At the rev-vdW-DF2 level, β-MoB (space group Cmcm) shows a unit cell volume of 83.34 Å³ and a number of formula units Z of 4. At the r²SCAN level, S3 Se1 Te1 Zn5 (space group P1) shows a unit cell volume (10 atoms) of 217.9 Å³. According to GGA-PBEsol, Cd1 Ge1 Mg1 O6 Pb1 (space group R3) has a unit cell volume (hexagonal axes, 30 atoms) of 348.3 Å³ and a volume per atom of 11.61 Å³. According to r²SCAN, the Np-Pt-Ga compound NpPtGa<sub>5</sub> (space group P4/mmm) has a unit cell volume (7 atoms) of 129.0 Å³. According to r²SCAN, KLiOs<sub>2</sub>O<sub>6</sub> (potassium lithium osmium oxide) (space group C2/m) has a unit cell volume of 279.6 Å³ and a number of formula units Z of 2. According to r²SCAN, the Ta-W compound Ta<sub>13</sub>W<sub>3</sub> (space group Pm-3m) has a unit cell volume of 280.8 Å³ and a number of formula units Z of 1. At the PBE+U level, Li<sub>2</sub>TaNbO<sub>6</sub> (lithium tantalum niobium oxide) (space group R-3) shows a unit cell volume (hexagonal axes, 30 atoms) of 327.5 Å³. At the EAM (force field) level, the Fe-Co-Pd compound FeCo<sub>2</sub>Pd<sub>2</sub> (space group C2/m) shows a unit cell volume of 128.4 Å³, a number of atoms in the cell of 10 and a volume per atom of 12.84 Å³. At the r²SCAN level, CsBa2Al2H11 (space group I4/mmm) shows a unit cell volume (Z = 2) of 483.8 Å³ and a volume per atom of 15.12 Å³. According to r²SCAN, the Ni-Bi-Cu-In compound Ni<sub>2</sub>BiCuIn<sub>8</sub> (space group P422) has a unit cell volume of 258.8 Å³ and a number of formula units Z of 1. At the r²SCAN level, L21 Fe<sub>2</sub>TiSn shows a unit cell volume of 230.7 Å³ and a number of atoms in the cell of 16. At the r²SCAN level, the Hf-Zn compound Hf<sub>2</sub>Zn (space group I4/mmm) shows a unit cell volume of 117.1 Å³ and a number of formula units Z of 2.